At the DFT-r2SCAN level, KCoCdH6 (space group P312) shows an in-plane (ab) electron effective mass of 1.5 m_0 and an electron mass parallel to the c-axis of 1.0 m_0.
According to r²SCAN+rVV10, PuGdH2I4 (space group P-6m2, hexagonal) has an in-plane (ab) electron effective mass of 6.3 m_0.
According to r²SCAN+U, IrNiSrO6 (space group P312, trigonal) has an in-plane (ab) electron effective mass of 27 m_0 and an electron mass parallel to the c-axis of 17 m_0.
According to r²SCAN+rVV10, Ag3YbCl6 (space group P-1, triclinic) has an effective mass of electrons at an angle of 5° to [101] of 2.9 m_0, an effective mass of electrons at an angle of 7° to [1−10] of 27 m_0 and an effective mass of electrons at an angle of 9° to [01−1] of 33 m_0.
According to r²SCAN+rVV10, NpAc2Rb3S6 (space group C2/m, monoclinic) has a b-axis electron effective mass of 0.58 m_0, a conduction-band effective mass 6° off the bc-plane normal of 0.61 m_0 and an electron m* at 6° relative to the c axis of 0.70 m_0.
According to DFT-r2SCAN, Bi2ClF5 (space group Immm) has an electron mass parallel to the c-axis of 0.24 m_0, an electron effective mass along a of 0.52 m_0 and a b-axis electron effective mass of 3.3 m_0.
At the DFT-r2SCAN level, Hg2VO7P (space group Cm, monoclinic) shows a b-axis electron effective mass of 1.2 m_0, an electron effective mass perpendicular to the ab plane of 1.5 m_0 and an electron effective mass along a of 2.1 m_0.
At the r²SCAN+U level, RaNiCm2O5 (space group Immm) shows an electron mass parallel to the c-axis of 0.70 m_0, a b-axis electron effective mass of 1.1 m_0 and an electron effective mass along a of 1.6 m_0.
According to DFT-r2SCAN, LaGeN2 (space group C2/c, monoclinic) has an electron effective mass at 4° from the normal to the ab plane of 0.38 m_0, an electron effective mass at 4° from the a axis of 0.70 m_0 and a b-axis electron effective mass of 0.89 m_0.
According to r²SCAN+rVV10, TiF4 (space group C2/c) has an electron m* at 4° relative to the c axis of 7.2 m_0, a b-axis electron effective mass of 8.9 m_0 and a conduction-band effective mass 4° off the bc-plane normal of 24 m_0.
According to DFT-r2SCAN, Ag5Br2F3 (space group C2/m, monoclinic) has an effective mass of electrons at an angle of 15° to [101] of 0.27 m_0, a b-axis electron effective mass of 0.29 m_0 and an effective mass of electrons at an angle of 9° to [10−1] of 0.34 m_0.
At the DFT-r2SCAN level, Ca2SiO4 (space group C2/c, monoclinic) shows an electron effective mass at 13° from the a axis of 0.51 m_0, a b-axis electron effective mass of 0.52 m_0 and an electron effective mass at 13° from the normal to the ab plane of 0.57 m_0.
At the r²SCAN+rVV10 level, ZnNaKCl4 (space group P2_1/m, monoclinic) shows an electron m* at 5° relative to the c axis of 0.44 m_0, a b-axis electron effective mass of 0.45 m_0 and a conduction-band effective mass 5° off the bc-plane normal of 0.47 m_0.
According to r²SCAN+rVV10, C18H10Cl2O2 (space group P-1, triclinic) has a m_e* at 6° from b of 2.5 m_0, a conduction-band effective mass 7° off the bc-plane normal of 14 m_0 and an electron effective mass at 7° from the normal to the ab plane of 46 m_0.
According to r²SCAN+U, Ce2KI6 (space group P-31m, trigonal) has an in-plane (ab) electron effective mass of 18 m_0.
According to r²SCAN+rVV10, OsBr2Cl6 (space group P2_1/c, monoclinic) has an electron mass parallel to the c-axis of 3.2 m_0 and a b-axis electron effective mass of 5.1 m_0.
According to DFT-r2SCAN, BaSr2ZrO5 (space group Immm) has an electron mass parallel to the c-axis of 0.55 m_0, a b-axis electron effective mass of 1.3 m_0 and an electron effective mass along a of 3.8 m_0.
At the r²SCAN+rVV10 level, KNH2 (space group P2_1/m, monoclinic) shows an electron effective mass along a of 0.40 m_0, an electron effective mass perpendicular to the ab plane of 0.47 m_0 and a b-axis electron effective mass of 0.51 m_0.
According to r²SCAN+U, 6H-SrMnO3 (space group P63/mmc) has an in-plane (ab) electron effective mass of 6.7 m_0 and an electron mass parallel to the c-axis of 1.6 m_0.
According to r²SCAN+rVV10, TaK2Cl6 (space group I4/mmm, tetragonal) has an in-plane (ab) electron effective mass of 2.0 m_0 and an electron mass parallel to the c-axis of 1.2 m_0.
According to r²SCAN+rVV10, YTb3Tl4S8 (space group R-3m, rhombohedral) has an in-plane (ab) electron effective mass of 1.3 m_0 and an electron mass parallel to the c-axis of 0.80 m_0.
At the DFT-r2SCAN level, RhIn2K3O6 (space group C2/m, monoclinic) shows a b-axis electron effective mass of 0.41 m_0, an electron effective mass at 8° from the a axis of 0.43 m_0 and an electron effective mass at 8° from the normal to the ab plane of 0.47 m_0.
At the r²SCAN+U+rVV10 level, Cs2CaFeI6 (space group C2/m) shows a conduction-band effective mass 6° off the bc-plane normal of 18 m_0 and a b-axis electron effective mass of 49 m_0.
At the r²SCAN+rVV10 level, Zr6Rb4CCl18 (space group C2/m, monoclinic) shows a conduction-band effective mass 16° off the bc-plane normal of 8.1 m_0, a b-axis electron effective mass of 16 m_0 and an electron m* at 16° relative to the c axis of 33 m_0.
According to r²SCAN+U+rVV10, FeAs4F18 (space group P2_1/c, monoclinic) has an electron effective mass at 7° from the normal to the ab plane of 3.5 m_0, a b-axis electron effective mass of 5.9 m_0 and an electron effective mass at 7° from the a axis of 7.5 m_0.
At the r²SCAN+rVV10 level, Tl3Dy3HfS8 (space group R-3m) shows an in-plane (ab) electron effective mass of 0.43 m_0 and an electron mass parallel to the c-axis of 3.4 m_0.
At the DFT-r2SCAN level, TaTiAcO6 (space group C2, monoclinic) shows an electron m* at 5° relative to the c axis of 3.0 m_0, a b-axis electron effective mass of 7.4 m_0 and a conduction-band effective mass 5° off the bc-plane normal of 8.8 m_0.
At the DFT-r2SCAN level, GaLi5S4 (space group P2_1/m, monoclinic) shows a b-axis electron effective mass of 0.33 m_0, an electron mass parallel to the c-axis of 0.58 m_0 and an electron effective mass along a of 1.4 m_0.
At the r²SCAN+rVV10 level, RbYSe2 (space group P63/mmc) shows an in-plane (ab) electron effective mass of 0.52 m_0 and an electron mass parallel to the c-axis of 0.68 m_0.
According to DFT-r2SCAN, FrAl(SO4)2 (space group P-3) has an in-plane (ab) electron effective mass of 0.47 m_0 and an electron mass parallel to the c-axis of 0.58 m_0.
According to r²SCAN+rVV10, ZrGeTe3Se (space group Cmc2_1, orthorhombic) has an electron effective mass along a of 0.33 m_0, an electron mass parallel to the c-axis of 0.48 m_0 and a b-axis electron effective mass of 2.7 m_0.
At the r²SCAN+rVV10 level, C18H10Cl2O2S2 (space group P-1) shows a conduction-band effective mass 13° off the bc-plane normal of 5.0 m_0, an effective mass of electrons at an angle of 17° to [1−11] of 17 m_0 and an effective mass of electrons at an angle of 6° to [1−1−1] of 24 m_0.